First-principles data

silver metasilicate (001) on top of SrGa4O7(001) was studied in r²SCAN+rVV10 with HSE06 band edges, where its valence band step from SrGa4O7 to Ag2SiO3 equals 1.13 eV and its conduction band step from SrGa4O7 to Ag2SiO3 equals -1.23 eV.
Within DFT-r2SCAN, MgCN2 (space group I-42d) is found to have a largest phonon frequency in the Brillouin zone of 2250 cm^-1, a maximum longitudinal phonon frequency at the Gamma point of 2250 cm^-1, an arithmetic mean of the phonon frequencies of 593 cm^-1, a Debye temperature from the first moment of the phonon density of states of 1139 K, a width of the widest forbidden frequency range between phonon bands of 729 cm^-1 and a zero-point vibrational energy of 110.4 meV atom⁻¹.
YAgAu3 (space group P2_1/m) was studied in DFT-r2SCAN, where its bare intraband plasma frequency ħω_p equals 4.65 eV, its unscreened plasma energy (minimum over polarisation directions) equals 4.28 eV, its lowest volume plasmon energy Ep equals 10.68 eV, its −Re(ε)/Im(ε) at a wavelength of 633 nm equals 0.45, its opaque-surface solar absorptance α_sol equals 37 % and its daylight transmission at 10 nm thickness equals 32 %.
Within DFT-r2SCAN, MgB9N (space group R-3m) (at 600 kelvin) is found to have a lattice thermal conductivity (kL) of 7.0 W/mK, a κL (isotopically pure) of 7.8 W/mK, a κph with boundary scattering for 100 nm grains of 5.9 W/mK, a lattice contribution to the thermal diffusivity of 1.7 mm²/s, a CV per unit volume of 4.13 MJ/(m³ K) and a specific-heat-weighted anharmonic phonon linewidth in percent of frequency of 2.0.
ScPt6Zn5 (space group Cmmm) was studied in DFT-r2SCAN, where its imaginary part of the interband dielectric function at 0.5 eV equals 51, its imaginary part of the interband dielectric function at 0.75 eV equals 29, its imaginary part of the interband dielectric function at 1 eV equals 26, its imaginary part of the interband dielectric function at 1.25 eV equals 23, its imaginary part of the interband dielectric function at 1.5 eV equals 18 and its imaginary part of the interband dielectric function at 2 eV equals 16.
Within DFT-r2SCAN, americium arsenate (space group I4_1/a) is found to have a number of 4p electrons per arsenic atom in filled states of 1.2, an occupied As 4p band center relative to the valence band maximum of -6.37 eV, a number of 2p electrons per oxygen atom in filled states of 4.9 and an occupied O 2p band center relative to the valence band maximum of -3.95 eV.
amorphous Ge9Sb53Te38 (at.%) was studied in r²SCAN with HSE06's shift (remark: a learned potential made the glass; this method failed a lab check: Tauc gap, between like materials), where its computed Tauc bandgap Eg equals 0.399 eV.
Y2Bi2O7 (space group Cm) was studied in DFT-r2SCAN, where its energy separation between the two highest valence bands equals 0.28 eV.